DFT results

Within r2SCAN meta-GGA, CaAgF6 (P-1, #2) is found to have a calculated energy gap of 0.90 eV.
Within HSE06 hybrid DFT, CsRbBi (R3m) is found to have a calculated energy gap of 0.42 eV.